Calculated properties

* Zr3PdCu2Al3 (space group P-62m): HSE12s+SOC cell volume (Z = 1) 152.7 Å³, volume per atom 16.97 Å³
* orthorhombic La2Sn2Ge (space group No. 63): PBEsol unit cell volume (20 atoms) 564.4 Å³
* orthorhombic ScMnPb (space group No. 62): PET-OMat-S (machine-learned potential) unit cell volume 258.2 Å³, number of formula units Z 4
* monoclinic Nb3Ge5As (space group No. 5): HISS cell volume V 284.3 Å³, number of formula units Z 2, volume per atom 15.79 Å³
* tetragonal InVO4 (space group No. 141): r2SCAN unit cell volume (Z = 4) 293.3 Å³
* tetragonal Cu3In4 (space group No. 139): PET-OMat-S (machine-learned potential) conventional cell volume (Z = 2) 279.9 Å³, volume per atom 20.00 Å³
* Be2AlGe2N5 (space group P-3m1): r2SCAN volume of the unit cell 92.30 Å³, number of atoms in the cell 10, volume per atom 9.230 Å³
* cubic CsCoO2 (space group No. 227): r2SCAN+rVV10 unit cell volume (32 atoms) 583.7 Å³
* triclinic Ba2Sc2(B2O5)(BO3)2 (space group No. 2): r2SCAN volume of the unit cell (19 atoms) 236.0 Å³
* cubic Laves phase NbCo2: vdW-DF2 unit cell volume (24 atoms) 324.7 Å³
* tetragonal V2Mn3 (space group No. 139): HSE06 (remark: doubtful: a missing or small moment may come from starting with too little spin, or none) unit cell volume 113.2 Å³, number of atoms in the cell 10, volume per atom 11.32 Å³
* tetragonal Ca2Li2STeF2 (space group No. 99): LDA volume of the unit cell (Z = 1) 131.7 Å³
* tetragonal LuZrN2 (space group No. 123): PET-OMat-S (machine-learned potential) unit cell volume 50.59 Å³, number of formula units Z 1
* hexagonal MoRu2Ni (space group No. 187): PET-OMat-S (machine-learned potential) volume of the unit cell 54.62 Å³, number of atoms in the cell 4
* In3GaSnSe3S (space group Pa-3): r2SCAN+rVV10 unit cell volume (72 atoms) 1955 Å³
* hexagonal ScTe (space group No. 194): PET-OMat-S (machine-learned potential) unit-cell volume (8 atoms) 205.1 Å³, volume per atom 25.64 Å³
* HfZrTi2Ge4Si4 (space group C222): PBEsol volume of the unit cell 377.7 Å³, number of formula units Z 2
* MgYPd5P2 (space group P4/mmm): MACE-MPA-0 (machine-learned potential) unit cell volume (9 atoms) 144.8 Å³
* rock-salt TaC (space group No. 225): vdW-DF2 conventional cell volume (8 atoms) 94.48 Å³
* BaCaZr2O6 (space group P4/mmm): LDA unit cell volume 138.6 Å³, number of formula units Z 1
* orthorhombic TiHf (space group No. 25): PBEsol volume of the unit cell 114.6 Å³, number of formula units Z 3
* tetragonal Al2AsS4 (space group No. 126): r2SCAN cell volume V 626.9 Å³, number of atoms in the cell 28, volume per atom 22.39 Å³
* orthorhombic FeHf2NbO8 (space group No. 35): r2SCAN unit cell volume 282.7 Å³, number of atoms in the cell 24
* triclinic C13H15CuN3O6S (space group No. 2): r2SCAN+rVV10 unit cell volume 708.2 Å³, number of atoms in the cell 78